Simulation summary

AlLaPt₂Sn (P4/nmm) by r²SCAN → volumetric mass density 10.58 g/cm3, formation energy with respect to competing phases 78 meV per atom, cohesive energy of the solid 5.49 eV/atom, DOS at the Fermi level 0.59 per eV per atom
N₅Nb₂V (C2/m) by r²SCAN → volumetric mass density 5.47 g/cm3, formation energy with respect to competing phases 200 meV per atom, cohesive energy of the solid 6.04 eV/atom, DOS at the Fermi level 0.02 per eV per atom
epsilon-HfH2 (I4/mmm) by r²SCAN → volumetric mass density 11.62 g/cm3, formation energy with respect to competing phases -49 meV per atom, cohesive energy of the solid 4.24 eV/atom, DOS at the Fermi level 0.15 per eV per atom; vs measured: density = 11.4 g/cm³
Cs₃K₂NaSb₂ (P2/m) by GGA-PBE → volumetric mass density 3.23 g/cm3, formation energy with respect to competing phases 5 meV per atom, cohesive energy of the solid 1.70 eV/atom
B₄Co₆LuSc (P6/mmm) by r²SCAN → volumetric mass density 8.32 g/cm3, formation energy with respect to competing phases 8 meV per atom, cohesive energy of the solid 5.57 eV/atom, DOS at the Fermi level 0.35 per eV per atom
Fe₅Li₂S₈ (I-4m2) by r²SCAN → volumetric mass density 3.03 g/cm3, formation energy with respect to competing phases 135 meV per atom, cohesive energy of the solid 3.95 eV/atom
BaSrTiO4 (C2/m) by r²SCAN → volumetric mass density 4.81 g/cm3, cohesive energy of the solid 6.11 eV/atom
AlO₆Ti₂Tl (C2/m) by r2SCAN+rVV10 → volumetric mass density 5.39 g/cm3, cohesive energy of the solid 6.28 eV/atom
LiHgMoO4 (P-1) by r²SCAN → volumetric mass density 5.71 g/cm3, cohesive energy of the solid 4.54 eV/atom
cubic perovskite F₃LiSr by r²SCAN → volumetric mass density 4.53 g/cm3, formation energy with respect to competing phases 43 meV per atom, cohesive energy of the solid 4.97 eV/atom
BaCaPd₄ (F-43m) by r²SCAN → volumetric mass density 8.26 g/cm3, cohesive energy of the solid 4.06 eV/atom, DOS at the Fermi level 0.313 per eV per atom
Ga₂Zr (Imma) by r²SCAN → volumetric mass density 7.33 g/cm3, DOS at the Fermi level 0.142 per eV per atom
copper(I) bromide-IV (P4/nmm) by r2SCAN+rVV10 → volumetric mass density 5.58 g/cm3, formation energy with respect to competing phases 51 meV per atom, cohesive energy of the solid 3.11 eV/atom; vs measured: CuBr (F-43m): density = 5.1 g/cm³, cohesive energy = 132.8 kcal/mol
nitronium nitrate (dinitrogen pentoxide) by r2SCAN+rVV10 → volumetric mass density 2.27 g/cm3, formation energy with respect to competing phases 32 meV per atom, cohesive energy of the solid 3.58 eV/atom; vs measured: density = 2000 kg/m³, or 2 g/cm³ (solid, 298 K)
AlCdCsSe₃ (C222₁) by r²SCAN → volumetric mass density 4.22 g/cm3, formation energy with respect to competing phases 40 meV per atom
N₄Nb₃V (P-6m2) by GGA-PBEsol → volumetric mass density 7.908 g/cm3, ⟨dNN⟩ 2.166 Å, lattice parameter along the a axis 2.890 Å, lattice constant c 11.20 Å, avg. NN distance at the Nb site (6 neighbors) 2.202 Å